Mn(CO₃)₂ (manganese(IV) carbonate) (R3̄, #148) | r2SCAN+U+rVV10 | total magnetic moment: 3.00 μB per formula unit
LiRhIn₂ (Fm3̄m, #225) | r2SCAN+rVV10 | net moment: 0.00 μB/formula unit
Na₂MgV₂O₇ (P4̄2₁m, #113) | PBE+U | total magnetic moment per formula unit: 0.00 μB
CoCO3 (R-3c) | MS2 (remark: in its own antiferromagnetic order) | total magnetic moment per formula unit: 0.00 μB
K2AgMnF6 (Fm-3m) | DFT-PBEsol (remark: another spin order may be lower) | total magnetic moment: 4.0 μB/formula unit
Pd3Cu3Sn2 (P-6m2) | DFT-r2SCAN | total spin moment: 0.00 μB per formula unit
HfTi₁₂Ge₁₁O₄₈ (Cmmm, #65) | DFT-r2SCAN | total spin moment: 0.00 μB per formula unit
1T-VSe2 (P-3m1) | PBE+D3 (remark: in its own antiferromagnetic order) | magnetic moment per formula unit: 0.00 μB
FeMoS₄Cl (P4/nmm, #129) | rVV10 | net magnetic moment: 0.00 μB/formula unit
SrV₄O₈ (C2/m, #12) | DFT-HSE06 (remark: the magnetic order is undecided) | total spin moment: 6.00 μB per formula unit
K2PtBi2 (Cmcm) | r2SCAN+rVV10 | net moment: 0.00 μB/formula unit
HfZr₅Zn₄ (P4/mmm, #123) | DFT-r2SCAN | total magnetic moment per formula unit: 0.00 μB